Computed values

With r2SCAN+U, by a search for non-collinear orders, we obtain for FeMoO₄ (space group Cmmm, No. 65) a net magnetic moment (non-collinear calculation) of 0.00 μB per formula unit.